DFT-r2SCAN run on GaLa₂Ge (Amm2) finished: absorption cross section per unit volume of a small sphere in water from 400 to 700 nm = 13 μm²/μm³, absorption cross section per unit volume of a small sphere in water from 700 to 1350 nm = 4.7 μm²/μm³
DFT-r2SCAN run on CdLiNaO₂ (C2/m) finished: frequency of the lowest Γ-point optical mode (negative values denote imaginary frequencies) = 49.73 cm^-1
DFT-r2SCAN run on Ni2GaAl3 (P-4m2) finished: unscreened intraband plasma energy = 7.83 eV, unscreened plasma energy (minimum over polarisation directions) = 7.51 eV, position of the lowest plasmon resonance = 16.51 eV, plasmonic FOM (−Re ε/Im ε) at 633 nm = 1.2, solar-weighted absorptance of an optically thick sample = 26 %, visible light transmission (VLT) through a 10 nm film = 48 %
DFT-r2SCAN run on RhScGe (Pnma) finished: per-atom electron population of the occupied Sc(3d) states = 1.8, scandium 3d band centre (filled states only, Fermi level at zero) = -2.14 eV, per-atom electron population of the occupied Rh(4d) states = 8.4, rhodium 4d band centre (filled states only, Fermi level at zero) = -2.92 eV, per-atom electron population of the occupied Ge(4s) states = 1.4, germanium 4s band centre (filled states only, Fermi level at zero) = -9.38 eV
r2SCAN+rVV10 with HSE06 band edges run on ZnS (110) [F4̄3m]/MgO (100) [Fm3̄m] finished: VBO (ZnS − MgO) = -0.255 eV, CBO (ZnS − MgO) = -3.54 eV
r2SCAN + spin-orbit coupling run on K2PdF6 (P-3m1), holes (remark: The holes are so heavy that they may hop rather than move in bands, which the calculation assumes) finished: peak thermoelectric power factor per relaxation time at room temperature = 9.7 ×10¹⁰ W/(m K² s), peak thermoelectric power factor per relaxation time at 600 K = 8.5 ×10¹⁰ W/(m K² s), peak thermoelectric power factor per relaxation time at 900 K = 7.7 ×10¹⁰ W/(m K² s)
DFT-r2SCAN run on RuZr₂Si₂ (Immm), uniaxial [001] strain of +1%, laterally clamped finished: frequency of the lowest Γ-point optical mode (negative values denote imaginary frequencies) = 145.5 cm^-1
r2SCAN+U run on V₂Mn₂BaO₈ (R3̄) finished: me* (DOS) = 14 m₀, NC (300 K) = 1.4e+21 cm⁻³, separation between the lowest conduction band and the next one of the same spin = 0.10 eV, mh* = 4.0 m₀, valence band DOS mass = 9.2 m₀, valence band effective density of states Nv at room temperature = 7e+20 cm⁻³